Computed values

When PtNbTa3 (P2_1/m, No. 11) is calculated with r2SCAN, the convex hull distance ΔE_hull is 76 meV atom⁻¹, the energy of cohesion is 7.52 eV per atom, the density of states at the Fermi energy is 0.63 per eV per atom, the band-structure Sommerfeld coefficient γ_band is 7.45 mJ/(mol K²), the mass per unit volume is 15.9 g/cm³ and the ΔEf with SOC is -0.321 eV per atom. As measured, TiN (B1, Fm-3m) has a Sommerfeld coefficient of 3.3 mJ/(mol K²) (low-temperature specific heat). When TiN (P63/mmc) is calculated with PBEsol+DMFT, the electronic specific-heat coefficient γ is 2.880 mJ/(mol K²). We ran r2SCAN+rVV10 on InSr3O (P6_3/mmc, No. 194) and found that its convex hull distance ΔE_hull is 21 meV atom⁻¹, its energy of cohesion is 3.74 eV per atom, its density of states at the Fermi energy is 0.41 per eV per atom, its band-structure Sommerfeld coefficient γ_band is 4.80 mJ/(mol K²) and its mass per unit volume is 4.56 g/cm³. When ordered NbCo2Al0.5Ga0.5 (P4/nmm, No. 129) ((2,2) superlattice) is calculated with PBEsol+DMFT, the electronic specific-heat coefficient γ is 25.584 mJ/(mol K²). We ran r2SCAN on Ni2Zr2Ge (P4/mbm, No. 127) and found that its convex hull distance ΔE_hull is 127 meV atom⁻¹, its energy of cohesion is 5.48 eV per atom, its density of states at the Fermi energy is 0.45 per eV per atom, its band-structure Sommerfeld coefficient γ_band is 5.35 mJ/(mol K²) and its mass per unit volume is 7.76 g/cm³. When Ti3Se (Cmcm, No. 63) is calculated with r2SCAN, the CV at 50 K is 14.4 J/(mol K), the CV at 100 K is 49.6 J/(mol K), the CV at 200 K is 81.6 J/(mol K), the CV at 298 K is 90.8 J/(mol K), the CV at 600 K is 97.6 J/(mol K) and the CV at 1000 K is 98.8 J/(mol K). When ZnFe2Mn (P4/mmm, No. 123) is calculated with r2SCAN, the convex hull distance ΔE_hull is 129 meV atom⁻¹, the energy of cohesion is 3.43 eV per atom, the density of states at the Fermi energy is 0.63 per eV per atom, the band-structure Sommerfeld coefficient γ_band is 5.92 mJ/(mol K²) and the mass per unit volume is 7.45 g/cm³. We ran PBEsol+DMFT on IrNi7 (Fm-3m) (remark: doubtful: differences from other cells or methods may come from unequal k-meshes, smearings or other settings) and found that its electronic specific-heat coefficient γ is 91.84 mJ/(mol K²). When MnZrP (Pnma, No. 62) is calculated with r2SCAN, the CV at 50 K is 8.4 J/(mol K), the CV at 100 K is 32.4 J/(mol K), the CV at 200 K is 57.9 J/(mol K), the CV at 298 K is 66.3 J/(mol K), the CV at 600 K is 72.6 J/(mol K) and the CV at 1000 K is 74.1 J/(mol K). When Al5Co2Ba (Immm, No. 71) is calculated with r2SCAN, the convex hull distance ΔE_hull is 129 meV atom⁻¹, the energy of cohesion is 3.99 eV per atom, the density of states at the Fermi energy is 0.48 per eV per atom, the band-structure Sommerfeld coefficient γ_band is 9.04 mJ/(mol K²) and the mass per unit volume is 4.32 g/cm³. We ran r2SCAN+rVV10 on Sn3La4 (I-43d, No. 220) (temperature: 2160, phases: both) and found that its H_liquid − H_crystal at T = 2160 K (AIMD) is 190.4 kJ/mol, its AIMD relative volume change from crystal to melt at 2160 K is 1.7 %, its liquid density at 2160 K from ab initio molecular dynamics is 5.83 g/cm³, its average atomic diffusion coefficient in the melt at 2160 K from ab initio molecular dynamics is 3.0 10⁻⁵ cm²/s, its electronic DOS at the Fermi energy in the molten state at 2160 K (DFT-MD) is 0.96 per eV and atom and its volume of the crystal at 2160 K from ab initio molecular dynamics is 36.47 Å^3/atom. When amorphous In0.74Sn0.26O1.63 is calculated with r2SCAN+rVV10 (remark: a learned potential made the glass), the lattice vibrational entropy at 300 K is 2.62 k_B per atom and the zero-point energy is 62.3 meV atom⁻¹. When Ru5MnTa6 (Immm, No. 71) is calculated with r2SCAN, the convex hull distance ΔE_hull is 74 meV atom⁻¹, the energy of cohesion is 7.19 eV per atom, the density of states at the Fermi energy is 0.66 per eV per atom, the band-structure Sommerfeld coefficient γ_band is 18.7 mJ/(mol K²), the mass per unit volume is 14.66 g/cm³ and the ΔEf with SOC is -0.328 eV per atom. When Fe9Mo2Ta (R-3m, No. 166) is calculated with r2SCAN, the convex hull distance ΔE_hull is 212 meV atom⁻¹, the energy of cohesion is 4.93 eV per atom, the density of states at the Fermi energy is 0.80 per eV per atom, the band-structure Sommerfeld coefficient γ_band is 22.7 mJ/(mol K²), the mass per unit volume is 9.34 g/cm³ and the ΔEf with SOC is 0.166 eV per atom. When Ru2FeCrNb2 (C2/m, No. 12) is calculated with PBEsol+DMFT, the electronic specific-heat coefficient γ is 20.706 mJ/(mol K²). We ran PBEsol+DMFT on Fe2Mn5 (C2/c, No. 15) and found that its electronic specific-heat coefficient γ is 26.117 mJ/(mol K²). When YbNi2P2 (I4/mmm) is calculated with r2SCAN, the convex hull distance ΔE_hull is 0.0 meV atom⁻¹, the energy of cohesion is 4.66 eV per atom, the density of states at the Fermi energy is 0.54 per eV per atom, the band-structure Sommerfeld coefficient γ_band is 6.40 mJ/(mol K²), the mass per unit volume is 8.54 g/cm³ and the ΔEf with SOC is -1.046 eV per atom. We ran r2SCAN+rVV10 on amorphous Si91Sr9 oxide (remark: a learned potential made the glass) and found that its lattice vibrational entropy at 300 K is 1.79 k_B per atom and its zero-point energy is 101 meV atom⁻¹. When amorphous Ge13Sb25Se37Te25 is calculated with r2SCAN+rVV10 (remark: a learned potential made the glass), the lattice vibrational entropy at 300 K is 5.48 k_B per atom and the zero-point energy is 21.8 meV atom⁻¹. When BeHg3Se4 (I-42m, No. 121) is calculated with r2SCAN, harmonic, the upper-to-lower edge frequency ratio of the lowest phonon band gap (r2SCAN, 1 if no gap) is 1.4, the vibrational zero-point energy at the r²SCAN level is 27.6 meV atom⁻¹ and the r²SCAN-calculated S_vib at 298 K is 347.2 J/(mol K). We ran r2SCAN on Ga9Pt4La11 (Cmmm, No. 65) and found that its convex hull distance ΔE_hull is 65 meV atom⁻¹, its energy of cohesion is 4.66 eV per atom, its density of states at the Fermi energy is 0.54 per eV per atom, its band-structure Sommerfeld coefficient γ_band is 30.5 mJ/(mol K²), its mass per unit volume is 8.02 g/cm³ and its ΔEf with SOC is -0.842 eV per atom. We ran PET-MAD, harmonic, at constant volume, on a structure that the potential relaxed and DFT didn't on AlLiHO (Cm, No. 8) and found that its harmonic heat capacity at 298 K by a learned potential is 60.4 J/(mol K). We ran r2SCAN on ZnRhYGe2 (I-4m2, No. 119) and found that its convex hull distance ΔE_hull is 33 meV atom⁻¹, its energy of cohesion is 4.46 eV per atom, its density of states at the Fermi energy is 0.33 per eV per atom, its band-structure Sommerfeld coefficient γ_band is 3.85 mJ/(mol K²) and its mass per unit volume is 7.63 g/cm³. When SnFe3 (P6_3/mmc, No. 194) is calculated with PBEsol+DMFT, the electronic specific-heat coefficient γ is 146.52 mJ/(mol K²). We ran r2SCAN on Zn2BaGe2 (I4/mmm, No. 139) and found that its convex hull distance ΔE_hull is 0.0 meV atom⁻¹, its energy of cohesion is 2.99 eV per atom, its density of states at the Fermi energy is 0.16 per eV per atom, its band-structure Sommerfeld coefficient γ_band is 1.85 mJ/(mol K²) and its mass per unit volume is 6.35 g/cm³. When LaPd3S4 (Pm-3n) is calculated with r2SCAN, the convex hull distance ΔE_hull is 0.0 meV atom⁻¹, the energy of cohesion is 4.63 eV per atom, the density of states at the Fermi energy is 0.44 per eV per atom, the band-structure Sommerfeld coefficient γ_band is 8.32 mJ/(mol K²) and the mass per unit volume is 6.28 g/cm³. We ran r2SCAN on Ag3PtMg6 (P2_1/m, No. 11) and found that its convex hull distance ΔE_hull is 47 meV atom⁻¹, its energy of cohesion is 2.78 eV per atom, its density of states at the Fermi energy is 0.27 per eV per atom, its band-structure Sommerfeld coefficient γ_band is 6.5 mJ/(mol K²), its mass per unit volume is 6.12 g/cm³ and its ΔEf with SOC is -0.319 eV per atom. When amorphous Co61P21Ta18 is calculated with r2SCAN (remark: a learned potential made the glass), the lattice vibrational entropy at 300 K is 3.45 k_B per atom and the zero-point energy is 39.9 meV atom⁻¹. When Mo3RbSe3 (P6_3/m, No. 176) is calculated with r2SCAN, the convex hull distance ΔE_hull is 0.0 meV atom⁻¹, the energy of cohesion is 4.46 eV per atom, the density of states at the Fermi energy is 0.011 per eV per atom, the band-structure Sommerfeld coefficient γ_band is 0.14 mJ/(mol K²) and the mass per unit volume is 5.87 g/cm³. We ran r2SCAN+rVV10 on amorphous Si0.34C0.66 (mass density 2.610 g cm⁻³) (remark: a learned potential made the glass) and found that its lattice vibrational entropy at 300 K is 1.164 k_B per atom and its zero-point energy is 120 meV atom⁻¹. When BaSr2Ag2 (P21/m) is calculated with r2SCAN, the convex hull distance ΔE_hull is 43 meV atom⁻¹, the energy of cohesion is 2.47 eV per atom, the density of states at the Fermi energy is 0.70 per eV per atom, the band-structure Sommerfeld coefficient γ_band is 8.25 mJ/(mol K²) and the mass per unit volume is 4.54 g/cm³. When La2Ni3AlGe4 (P-4m2) is calculated with r2SCAN, the convex hull distance ΔE_hull is 71 meV atom⁻¹, the energy of cohesion is 4.80 eV per atom, the density of states at the Fermi energy is 0.42 per eV per atom, the band-structure Sommerfeld coefficient γ_band is 10.0 mJ/(mol K²) and the mass per unit volume is 7.25 g/cm³.